Formula; Symmetry; Theory; Result
Mg₇Cu₂S₈; P3̄m1, No. 164; GGA-PBEsol; "shear modulus 43 GPa; Young's modulus 110 GPa"
V₂BaSiO₈; P3̄, No. 147; r2SCAN meta-GGA; "shear modulus 42.0 GPa; Young's modulus 94.2 GPa; Poisson ratio 0.12; density 3.96 g/cm³; hydrostatic bulk modulus 39.7 GPa; universal anisotropy index 0.71"
Al₃Ga₃Zr₂; Pmmm, No. 47; r2SCAN meta-GGA; "shear modulus 50.8 GPa; Young's modulus 131 GPa; Poisson ratio 0.29; density 5.78 g/cm³; hydrostatic bulk modulus 106 GPa; universal anisotropy index 0.18"
Al₈YCa₃; R3m, No. 160; r2SCAN meta-GGA; "shear modulus 50.9 GPa; Young's modulus 122 GPa; Poisson ratio 0.20; density 2.82 g/cm³; hydrostatic bulk modulus 66.6 GPa; universal anisotropy index 0.01"
Zn₃Mg₆Sr; P2₁/m, No. 11; r2SCAN meta-GGA; "shear modulus 23.2 GPa; Young's modulus 58.6 GPa; Poisson ratio 0.26; density 3.21 g/cm³; hydrostatic bulk modulus 41.0 GPa; universal anisotropy index 1.3"
InFe₂O₄; Cm, No. 8; r2SCAN+U; "shear modulus 50 GPa; Young's modulus 135 GPa"
RbGe₃As₃; Pnma, No. 62; r2SCAN meta-GGA; "shear modulus 12 GPa; Young's modulus 28 GPa"
CdFe₂As₂O₁₀H₂; P2₁/c, No. 14; r2SCAN+U; "shear modulus 45 GPa; Young's modulus 114 GPa"
Al₄Nb₂Zr; I4/mmm, No. 139; r2SCAN meta-GGA; "shear modulus 94 GPa; Young's modulus 230 GPa"
Rh4In3Al; P4/mmm; r2SCAN meta-GGA; "shear modulus 76.8 GPa; Young's modulus 202 GPa; Poisson ratio 0.31; density 10.4 g/cm³; hydrostatic bulk modulus 181 GPa; universal anisotropy index 0.52"
Au₂Ca₃Sb; P3̄m1, No. 164; r2SCAN meta-GGA; "shear modulus 21.5 GPa; Young's modulus 55.6 GPa; Poisson ratio 0.29; density 6.87 g/cm³; hydrostatic bulk modulus 43.1 GPa; universal anisotropy index 0.43"
BaS₄O₁₃; C2/c, No. 15; r2SCAN meta-GGA; "shear modulus 12 GPa; Young's modulus 31 GPa"
Bi₄Pt₃La₃; I4̄3d, No. 220; r2SCAN+rVV10; "shear modulus 26.0 GPa; Young's modulus 70.8 GPa; Poisson ratio 0.36; density 11.6 g/cm³; hydrostatic bulk modulus 84.0 GPa; universal anisotropy index 0.02"
Cu27Pb2Sn24Sb4; R-3m; r2SCAN meta-GGA; "shear modulus 35 GPa; Young's modulus 91 GPa"
Cu6AuIn; P-6m2; r2SCAN meta-GGA; "shear modulus 38.7 GPa; Young's modulus 107 GPa; Poisson ratio 0.38; density 10.7 g/cm³; hydrostatic bulk modulus 142 GPa; universal anisotropy index 0.38"
Sc4MgIr2; R-3m; r2SCAN meta-GGA; "shear modulus 21.3 GPa; Young's modulus 59.9 GPa; Poisson ratio 0.41; density 7.07 g/cm³; hydrostatic bulk modulus 107 GPa; universal anisotropy index 1.6"